Computed values

Q: What does BEEF-vdW give for ZrNiSi(100) surface (I4/mmm) (11.1 Å film)?
A: The density of states within about 0.2 eV of the Fermi energy is 0.791 states/eV per atom.

Task: estimate the DFT (LDA) result for CoAuP (P4/nmm).
Answer: density of states within about 0.2 eV of the Fermi energy 0.945 states/eV per atom